crystal & space group & case & functional & result & experiment \\
\hline
AgCrSe$_2$ & R3m, no. 160 & transition: Curie & PBE force theorem & Weiss constant θ from force-theorem J$_{ij}$ 224 K; spin-wave bandwidth (magnetic force theorem) 62 meV; force-theorem spin wave stiffness coefficient 62 meV Å² & - \\
AlBCoO$_4$ & I$\bar{4}$, no. 82 & transition: Néel & PBE force theorem & Weiss constant θ from force-theorem J$_{ij}$ -45 K; spin-wave bandwidth (magnetic force theorem) 9 meV; magnon velocity from the magnetic force theorem 4.0 km s⁻¹ & - \\
Mn$_2$O$_3$ & Im$\bar{3}$, no. 204 & transition: Curie & PBE force theorem & Weiss constant θ from force-theorem J$_{ij}$ -374 K & Mn2O3 (phase not stated): Curie-Weiss temperature = -188 K \\
AgRuF7 & P21 & transition: Néel & PBE force theorem & Weiss constant θ from force-theorem J$_{ij}$ -46 K; spin-wave bandwidth (magnetic force theorem) 23 meV; magnon velocity from the magnetic force theorem 12.8 km s⁻¹ & - \\
full-Heusler Co$_2$FeGe & - & transition: Curie & PBE force theorem & Weiss constant θ from force-theorem J$_{ij}$ 986 K; spin-wave bandwidth (magnetic force theorem) 578 meV; force-theorem spin wave stiffness coefficient 225 meV Å² & - \\
ClMn & R$\bar{3}$m, no. 166 & transition: Néel & PBE force theorem & Weiss constant θ from force-theorem J$_{ij}$ -386 K; spin-wave bandwidth (magnetic force theorem) 77 meV; magnon velocity from the magnetic force theorem 22.7 km s⁻¹ & - \\
BiFePd$_6$ & Fm$\bar{3}$m, no. 225 & transition: Néel & PBE force theorem & Weiss constant θ from force-theorem J$_{ij}$ -307 K & - \\
Cr$_5$KSe$_8$ & P2/m, no. 10 & transition: Curie & PBE force theorem & Weiss constant θ from force-theorem J$_{ij}$ 186 K; spin-wave bandwidth (magnetic force theorem) 68 meV; force-theorem spin wave stiffness coefficient 42 meV Å² & - \\
wurtzite MnO & P6$_3$mc, no. 186 & transition: Néel & PBE force theorem & Weiss constant θ from force-theorem J$_{ij}$ -1723 K & MnO (fcc, Fm-3m): Curie-Weiss temperature = -610 K \\
AsLiMn & P4/nmm, no. 129 & transition: Néel & PBE force theorem & Weiss constant θ from force-theorem J$_{ij}$ -2583 K; spin-wave bandwidth (magnetic force theorem) 141 meV; magnon velocity from the magnetic force theorem 32.1 km s⁻¹ & - \\
CoFe$_3$Mn$_2$ & P4/nmm, no. 129 & transition: Néel & PBE force theorem & Weiss constant θ from force-theorem J$_{ij}$ 501 K & - \\
GeMnNi & F$\bar{4}$3m, no. 216 & transition: Curie & PBE force theorem & Weiss constant θ from force-theorem J$_{ij}$ 939 K; spin-wave bandwidth (magnetic force theorem) 208 meV; force-theorem spin wave stiffness coefficient 455 meV Å² & - \\
F$_6$ReZn & P4/m, no. 83 & transition: Néel & LDA force theorem & Weiss constant θ from force-theorem J$_{ij}$ -469 K; spin-wave bandwidth (magnetic force theorem) 151 meV; magnon velocity from the magnetic force theorem 88.0 km s⁻¹ & - \\
Tl2MnPdF6 & P4/mmm & transition: Néel & PBE force theorem & Weiss constant θ from force-theorem J$_{ij}$ -252 K; spin-wave bandwidth (magnetic force theorem) 400 meV; magnon velocity from the magnetic force theorem 31.6 km s⁻¹ & - \\
AsCo$_4$GaMn$_2$ & P4/mmm, no. 123 & transition: Curie & PBE force theorem & Weiss constant θ from force-theorem J$_{ij}$ 903 K; spin-wave bandwidth (magnetic force theorem) 622 meV; force-theorem spin wave stiffness coefficient 624 meV Å² & - \\